According to r2SCAN, Cr2KF6 (Fm-3m, #225) has a density of 3.41 g/cm³, an energy above competing phases of 17 meV/atom, a cohesive energy of 4.46 eV/atom and a states at Fermi level of 0.25 per eV per atom.
At the r2SCAN+U level, VCuF7 (P21/m, #11) shows a density of 3.25 g/cm³ and an energy above competing phases of 53 meV/atom.
At the r2SCAN level, Tl7Tb (Fm-3m, #225) shows a density of 11.74 g/cm³, an energy above competing phases of 29 meV/atom and a states at Fermi level of 0.57 per eV per atom.
At the r2SCAN level, CaBrCl (Pca21) shows a density of 3.06 g/cm³, an energy above competing phases of 38 meV/atom and a cohesive energy of 4.06 eV/atom.